When triclinic HgAgI2 (P-1, no. 2) is calculated with r2SCAN+rVV10 shifted to the HSE06 gap, the refractive index at long wavelengths is 2.43, the electronic permittivity is 5.92, the refractive index at 589 nm is 2.65, the birefringence at long wavelengths is 0.577, the birefringence at 589 nm is 0.819 and the onset of direct absorption at 1 per μm is 2.86 eV.